First-principles data

barium gadolinium gold selenide BaGdAuSe3 (space group Cmcm, orthorhombic)
functional: r2SCAN+rVV10
spacing between the uppermost valence band and the next one of like spin: 0.05 eV

magnesium cobalt chloride Mg2CoCl6 (space group P-31m, trigonal)
functional: r2SCAN+U+rVV10
spacing between the uppermost valence band and the next one of like spin: 0.00 eV

AgSb2O6 (space group C2/m, monoclinic)
functional: r2SCAN
spacing between the uppermost valence band and the next one of like spin: 0.21 eV

Tl2PuO2F4 (space group C2/m, monoclinic)
functional: r2SCAN
spacing between the uppermost valence band and the next one of like spin: 0.21 eV
splitting between the highest spin-up and highest spin-down valence states: 0.25 eV

cesium cerium bismuth selenide Cs3Ce2BiSe6 (space group C2/m, monoclinic)
functional: r2SCAN+rVV10
spacing between the uppermost valence band and the next one of like spin: 0.00 eV
splitting between the highest spin-up and highest spin-down valence states: 1.55 eV

rubidium thallium iron iodide RbTlFe2I8 (space group C2/m, monoclinic)
functional: r2SCAN+U+rVV10
spacing between the uppermost valence band and the next one of like spin: 0.00 eV

cesium rubidium protactinium bromide CsRbPaBr6 (space group P-31c, trigonal)
functional: r2SCAN+rVV10
spacing between the uppermost valence band and the next one of like spin: 0.00 eV
splitting between the highest spin-up and highest spin-down valence states: 2.25 eV

barium neptunium molybdenum oxide BaNpMoO6 (space group P312, trigonal)
functional: r2SCAN
spacing between the uppermost valence band and the next one of like spin: 0.00 eV

rubidium iron chloride RbFeCl4 (space group Pnma, orthorhombic)
functional: r2SCAN+U+rVV10
spacing between the uppermost valence band and the next one of like spin: 0.00 eV

CaCoFeF6 (space group P42nm)
functional: r2SCAN+U
spacing between the uppermost valence band and the next one of like spin: 0.00 eV
splitting between the highest spin-up and highest spin-down valence states: 1.28 eV

gadolinium tungsten oxide Gd2W3O12 (space group Pbcn, orthorhombic)
functional: r2SCAN
spacing between the uppermost valence band and the next one of like spin: 0.00 eV

barium hafnium vanadium oxide Ba3HfV2O9 (space group C2, monoclinic)
functional: r2SCAN+U
spacing between the uppermost valence band and the next one of like spin: 0.00 eV

cesium osmium chloride Cs2OsCl6 (space group I4/mmm, tetragonal)
functional: r2SCAN+rVV10
spacing between the uppermost valence band and the next one of like spin: 0.00 eV

BaCu2(AsO4)2 (space group P-1)
functional: r2SCAN
spacing between the uppermost valence band and the next one of like spin: 0.01 eV

C26H36MnN2O14 (space group P-1, triclinic)
functional: r2SCAN+rVV10
spacing between the uppermost valence band and the next one of like spin: 0.23 eV
splitting between the highest spin-up and highest spin-down valence states: 1.53 eV

nickel cobalt manganese fluoride NiCoMnF6 (space group P4_2nm, tetragonal)
functional: r2SCAN+U
spacing between the uppermost valence band and the next one of like spin: 0.01 eV

NdNpO2I2 (space group P4mm)
functional: r2SCAN+rVV10
spacing between the uppermost valence band and the next one of like spin: 0.02 eV

sodium manganese zirconium sulfide Na2MnZr2S6 (space group C2/m, monoclinic)
functional: r2SCAN
spacing between the uppermost valence band and the next one of like spin: 0.06 eV